CuAu3Ga2Al2Te8 (P-4), temperature: 900, bands: hse06, doping: 19; Boltzmann transport in two models of scattering (r2SCAN's bands fitted to HSE06's, with spin-orbit coupling); two-signed thermopower at 900 K: -284 μV/K